* Ga<sub>2</sub>SiSe [Pmm2, No. 25]: vdW-DF-cx unit cell volume (4 atoms) 95.27 Å³, volume per atom 23.82 Å³
* AgHgS [C2/m, No. 12]: HSE06 hybrid DFT unit cell volume 312.1 Å³, number of atoms in the cell 12
* Nb<sub>10</sub>Pb<sub>7</sub> [P-31m, No. 162]: r2SCAN+SOC unit cell volume 359.0 Å³, number of formula units Z 1
* TiPt6Zn5 [C2/m]: r2SCAN meta-GGA unit cell volume (Z = 2) 344.9 Å³
* CaRh<sub>3</sub>SiGe [P-6m2, No. 187]: MS-PBEl unit cell volume 99.72 Å³, number of formula units Z 1
* FrCdCl<sub>3</sub> [Pm-3m, No. 221]: optPBE-vdW unit cell volume 152.2 Å³, number of atoms in the cell 5
* B1 niobium carbide: r2SCAN+D3 unit cell volume 89.04 Å³, number of atoms in the cell 8
* NaSnS<sub>2</sub> [Fd-3m, No. 227]: r2SCAN+rVV10 unit cell volume (Z = 16) 1373 Å³, volume per atom 21.46 Å³
* Ca6SnO8 [Fm-3m]: r2SCANh unit cell volume (60 atoms) 859.2 Å³, volume per atom 14.32 Å³
* Ta<sub>3</sub>O<sub>7</sub>F [Cmmm, No. 65]: r2SCAN+D3(BJ) unit cell volume 263.9 Å³, number of formula units Z 2
* Co9S8 [Fm-3m]: r2SCAN meta-GGA unit cell volume (68 atoms) 919.4 Å³
* Ta<sub>2</sub>HfVC<sub>3</sub> [P1, No. 1]: DFT (PBEsol) unit cell volume (Z = 1) 84.56 Å³